formula; symmetry; case; functional; result
Hf2Fe2Ir2ZnAl; P-4m2; -; r²SCAN with spin–orbit coupling; "MAE density -2.84 MJ/m³; E_MAE -1.1 meV per magnetic atom"
HfCrSi; Pnma; vanadium-for-hafnium substitution, 1-in-8 replacement; PBEsol; energy of substitution 1.03 eV